First-principles data

[r2SCAN+rVV10] a-Ge–Sb–Te–Se (10 at.% Ge, 21 at.% Sb, 59 at.% Te and 10 at.% Se) (remark: a learned potential made the glass): density = 5.618 g/cm³, Young's modulus = 19.896 GPa, mean coordination = 2.630, mean bond length = 2.783 Å, formation energy = 0.000 eV/atom
[r2SCAN+rVV10] amorphous Hf66Zr22Al12 oxide (remark: a learned potential made the glass): density = 8.130 g/cm³, Young's modulus = 155 GPa, mean coordination of the cations = 6.33, mean bond length = 2.093 Å, formation energy = -3.66 eV/atom
[DFT-r2SCAN] TiNbC in P3m1: density = 6.22 g/cm³
[DFT-r2SCAN] SrNi2SiGe in Fmm2: density = 5.875 g/cm³, mean distance to the nearest neighbour = 2.491 Å, mean distance from Si to its 4 nearest neighbours = 2.285 Å, mean distance from Ge to its 4 nearest neighbours = 2.358 Å
[DFT-r2SCAN] Ba2Ti2GeO8 in Cmm2: density = 4.50 g/cm³, energy above competing phases = 52 meV/atom, cohesive energy = 6.08 eV/atom
[r2SCAN+U] Na6Cu3Ti2GeO12 in C2/m: density = 4.54 g/cm³, energy above competing phases = 44 meV/atom
[r2SCAN+rVV10] Fe2RuTe3Se3 in Pmn21: density = 7.97 g/cm³, energy above competing phases = 71 meV/atom, cohesive energy = 3.85 eV/atom
[DFT-r2SCAN] Nb13B2N5 in P3: density = 8.02 g/cm³, energy above competing phases = 65 meV/atom, cohesive energy = 6.90 eV/atom, states at Fermi level = 0.44 per eV per atom
[DFT-r2SCAN] Ca3Ti3Cu4 in Pmmn: density = 4.01 g/cm³, energy above competing phases = 116 meV/atom, cohesive energy = 3.58 eV/atom, states at Fermi level = 0.63 per eV per atom
[r2SCAN+rVV10] a-ZnInSnSiOx (Zn:In:Sn:Si = 55:16:15:14) (remark: a learned potential made the glass): density = 5.55 g/cm³
[r2SCAN+rVV10] a-P–Te–Se (14 at.% P, 39 at.% Te and 47 at.% Se) (remark: a learned potential made the glass): density = 4.75 g/cm³
[DFT-r2SCAN] Sr3CdFe4O12 in I4/mmm: density = 5.92 g/cm³, cohesive energy = 4.99 eV/atom, states at Fermi level = 0.072 per eV per atom
[r2SCAN+rVV10] MnSb2Se5 in P1: density = 5.56 g/cm³, energy above competing phases = 30 meV/atom, cohesive energy = 3.23 eV/atom
[r2SCAN+rVV10] a-In-Zn-Sn-O (cation ratio In:Zn:Sn = 68:20:12) (remark: a learned potential made the glass): density = 6.684 g/cm³, Young's modulus = 106.754 GPa, mean coordination of the cations = 5.409, mean bond length = 2.123 Å, formation energy = -1.736 eV/atom
[DFT-r2SCAN] MoRu in Cmmm: density = 11.19 g/cm³, energy above competing phases = 47 meV/atom, cohesive energy = 5.95 eV/atom, states at Fermi level = 0.47 per eV per atom
[DFT-r2SCAN] Cs3GaCrN4 in Pnna: density = 4.95 g/cm³, energy above competing phases = 89 meV/atom, cohesive energy = 3.41 eV/atom
[r2SCAN+rVV10] LaCuO3 in R-3c: density = 7.32 g/cm³, energy above competing phases = -49 meV/atom, cohesive energy = 5.72 eV/atom
[r2SCAN+U] NdCrO4 in I41/amd: density = 5.02 g/cm³
[r2SCAN+D3(BJ)] NaNCO in R-3: density = 1.575 g/cm³, mean distance to the nearest neighbour = 1.486 Å, lattice constant a = 15.85 Å, lattice constant c = 5.672 Å, mean distance from the Na site to its 2 nearest neighbours = 2.347 Å
[DFT-r2SCAN] Ba2MgSeO6 in Fm-3m: density = 6.23 g/cm³, energy above competing phases = 34 meV/atom, cohesive energy = 4.76 eV/atom
[DFT-r2SCAN] AcCoSi in P213: density = 8.24 g/cm³, energy above competing phases = 32 meV/atom, cohesive energy = 4.82 eV/atom, states at Fermi level = 0.38 per eV per atom
[r2SCAN+rVV10] a-GeTe (atomic ratio Ge:Te = 10:90) (remark: a learned potential made the glass): density = 5.575 g/cm³, Young's modulus = 18.305 GPa, mean coordination = 2.427, mean bond length = 2.786 Å, formation energy = 0.107 eV/atom
[DFT-r2SCAN] CoTcO3 in R-3: density = 6.48 g/cm³, cohesive energy = 5.33 eV/atom
[DFT-r2SCAN] Rb2Ca2(SO4)3 langbeinite: density = 3.00 g/cm³, energy above competing phases = 2 meV/atom, cohesive energy = 4.82 eV/atom